Simulation summary

Q: What does r2SCAN+rVV10 give for orthorhombic RuB2(001) on hexagonal La10Si8O3(10-10)?
A: The work of separation is 3.68 J/m², the shortest distance across is 2.45 Å and the contact potential is 0.543 eV.

Task: estimate the r2SCAN+rVV10 result for MgCu2-type YNi2(100) on orthorhombic NiGe(001).
Answer: work of separation 3.46 J/m², shortest distance across 2.23 Å and contact potential -1.77 eV

Task: estimate the r2SCAN+rVV10 result for tetragonal AgAlSe2(110) on cubic CaO(100).
Answer: work of separation 0.591 J/m², shortest distance across 1.75 Å and interface dipole 1.70 eV

Task: estimate the r2SCAN+rVV10 result for cubic SrF2(110) on tetragonal BaMoO4(001), coincidence cell 2.
Answer: work of separation 0.562 J/m², shortest distance across 2.54 Å and interface dipole -1.13 eV